Task: estimate the r2SCAN result for K2FePu3O12 in C2/m.
Answer: volume 17.1 Å³ per atom

In experiments on Al2(SeO4)3 (phase not stated), the formation enthalpy is -2561.7 kJ/mol (single crystal, 298.15 K, solution calorimetry).
Task: estimate the r2SCAN result for Al2(SeO4)3 in Pbcn.
Answer: formation energy -1.40 eV per atom